DFT results

1. GaAlF6 (space group R-3), (11-20) surface, ending in half a plane of F over half a plane of F and F, from the bulk band edges: DFT-HSE06 surface electron affinity (EA) 4.81 eV
2. AgCu2SbTe4 (space group I-42m), at 2 GPa: optB86b-vdW density of states within about 0.2 eV of the Fermi energy 0.207 states/eV per atom
3. K2LiAlH6 (space group Fm-3m), +0.8% biaxial strain in the (001) plane: DFT-PBEsol static dielectric constant 9.2
4. niobium tin carbide MAX phase: DFT-r2SCAN ρ 8.26 g/cm^3, signed distance to the hull of all other phases (positive above) -34 meV per atom, atomization energy per atom 6.40 eV/atom, density of states at the Fermi energy 0.41 per eV per atom [measured: density 8.4 g/cm³ (theoretical density from lattice parameters)]
5. Ti3GeO8 (space group C222): DFT-r2SCAN ratio of bulk modulus to shear modulus 2.92, longitudinal acoustic velocity 8.28 km s⁻¹, transverse acoustic velocity 4.01 km s⁻¹, average sound velocity 4.51 km s⁻¹, Debye temperature 600 K, minimum lattice thermal conductivity 1.8 W m⁻¹ K⁻¹
6. Co4MgO8 (space group R3m): r2SCAN+U average atomic basin volume of magnesium from Bader analysis 4.5 Å³, average atomic basin volume of cobalt from Bader analysis 7.8 Å³, average atomic basin volume of oxygen from Bader analysis 12.2 Å³
7. Zr4MnCu3 (space group P4/mmm): DFT-r2SCAN interband imaginary permittivity ε″ at 3 eV 12, interband imaginary permittivity ε″ at 5 eV 9.3
8. Li2AgGe (space group R-3m), electrons: HSE06 with spin–orbit coupling thermopower at 300 K for a doping level of 1e+18 cm⁻³ 3 μV/K, thermopower at 300 K for a doping level of 1e+19 cm⁻³ 3 μV/K, thermopower at 300 K for a doping level of 1e+20 cm⁻³ 3 μV/K, thermopower at 300 K for a doping level of 1e+21 cm⁻³ 3 μV/K
9. TiPbO4 (space group Pbca): r2SCAN+rVV10 ρ 7.35 g/cm^3, signed distance to the hull of all other phases (positive above) 14 meV per atom, atomization energy per atom 5.43 eV/atom
10. zircon-type hafnium silicate, substitutional Y impurity at the Hf site complexed with a substitutional B impurity at the Si site (Y_Hf–B_Si): DFT-HSE06 Eb (Fermi level at the valence band maximum, > 0 is attractive) 0.86 eV, Eb (Fermi level in the middle of the gap, > 0 is attractive) -0.19 eV, Eb (Fermi level at the conduction band minimum, > 0 is attractive) -0.19 eV, Eb (neutral defects, > 0 is attractive) 1.51 eV
11. I4/mmm OsAl2(001) on I-42d CuInS2(110): r2SCAN+rVV10 ideal work of separation 1.71 J/m², shortest distance across the interface 2.29 angstrom, interface dipole -1.38 eV
12. BiAlPd2Hf2 (space group I-42d): DFT-r2SCAN occupation n_5d per Hf atom 2.9, centre of gravity of the occupied Hf 5d states with respect to the top of the valence band -2.28 eV, occupation n_4d per Pd atom 9.1, centre of gravity of the occupied Pd 4d states with respect to the top of the valence band -4.14 eV, occupation n_3p per Al atom 2.5, centre of gravity of the occupied Al 3p states with respect to the top of the valence band -2.07 eV
13. alumina (Al2O3) (space group Pm), substitutional N impurity at the O site (N_O) (site 8 of 9), 1 in 18: DFT-r2SCAN substitutional energy 5.34 eV
14. tri-alpha-PbO2-type zinc tantalate, substitutional Al impurity at the Zn site (Al_Zn), in the growth that favours it most: r2SCAN with HSE06 band edges (remark: further charges may be stable) E_f(q = +1, EF = E_VBM) -3.34 eV
15. NiSc3Ge3 (space group C2/m): DFT-r2SCAN K0 108 GPa
16. CdZn3O4 (space group Amm2): DFT-PBEsol Hill shear modulus 27.02 GPa, polycrystalline Young's modulus (Hill) 75.38 GPa, Poisson's ratio νH in the Hill approximation 0.395, vL (polycrystal) 5.183 km s⁻¹, transverse acoustic velocity vT in polycrystalline form 2.159 km s⁻¹
17. SrGeV2O8 (space group C2/m), (100) surface, 8.4 Å film: DFT-HSE06 surface IP 7.42 eV
18. La4Si2O7S3 (space group I4_1/amd), La vacancy (V_La), site 16h at 0 0.01 0.34: DD-RSH-CAM (remark: further charges may be stable) transition level ε(3+/+) measured down from the CBM 3.65 eV, transition level ε(+/3−) measured from the VBM 1.52 eV, transition level ε(+/3−) measured down from the CBM 2.92 eV
19. Cd4Rh3Li (space group I4/mmm): DFT-r2SCAN DOS at EF 0.33 per eV per atom
20. Mg3CdSe4 (space group P-43m), at 300 K: r2SCAN+rVV10 third-order force as a percentage of the second-order force for classical thermal displacements 22, percentage of the inverse lifetime of heat-carrying phonons due to four-phonon collisions 17, tunnelling contribution as a percentage of thermal conductivity 1
21. Pb5Pd2Te2 (space group R-3m): DFT-r2SCAN width of the energy window where the principal components of Re ε differ in sign 0.00 eV, C* (CIE L*C*h) 9, CIELAB lightness 87, a* (redness/greenness) 0.00, yellowness (b*) 9, lowest principal plasma energy 4.26 eV
22. Al5Sr3 (space group P6_3/mmc): DFT-r2SCAN average atomic basin volume of strontium from Bader analysis 21.6 Å³, average atomic basin volume of aluminum from Bader analysis 29.3 Å³
23. AgIrSr5 (space group C2/c): DFT-r2SCAN strontium 4d density of states at the Fermi energy per eV per strontium atom 0.51, iridium 5d density of states at the Fermi energy per eV per iridium atom 0.11, silver 4d density of states at the Fermi energy per eV per silver atom 0.014
24. ZnNi5 (space group P-62m): DFT-r2SCAN optical reflectivity R at 450 nm 60 %, optical reflectivity R at 550 nm 64 %, optical reflectivity R at 633 nm 68 %, optical reflectivity R at 650 nm 69 %